Simulation summary

Task: estimate the r2SCAN result for Mg2IrTcO6 [P1, no. 1].
Answer: magnetic moment 0.20 μB per atom

Q: What does r2SCAN give for HfTaFe [I4mm]?
A: The magnetic moment is 0.28 μB per atom.

Q: What does r2SCAN give for Ba2Ni2Si [R-3m]?
A: The magnetic moment is 0.00 μB per atom.

Task: estimate the r2SCAN result for Fe3AlO6 [R3, no. 146].
Answer: magnetic moment 0.50 μB per atom